Simulation summary

crystal  space group  method  remark  net magnetic moment [μB per atom]
SrAlSiF  P3m1  r²SCAN  -  0.00
hafnia  P-3m1  PBE  -  0.00
Mn₂Ag₅O₆  P-31m  PBE+U  -  0.54
TiMoSi  P-62m  r²SCAN  -  0.00
NbMoN₂  P6₃/mmc  PBE  -  0.00
TlNbOF₄  P2₁/c  r2SCAN+rVV10  -  0.00
gallium fluoride  R-3c  r2SCAN+rVV10  -  0.00
La2PSe  R-3m  r2SCAN+rVV10  -  0.00
Cs₂Ag₂Cd  Immm  r²SCAN  -  0.00
CsSnICl₂  Cm  HSE06  -  0.00
AgTi₂S₄  C2/m  r²SCAN  the magnetic order is undecided  0.08
Bi₂HgTe₄  R-3m  vdW-DF-cx  -  0.00